Simulation summary

## Ba2ZnWO6 (Fm-3m)
HSE06 results
theoretical smallest direct gap: 4.56 eV
theoretical Eg^SOC: 4.46 eV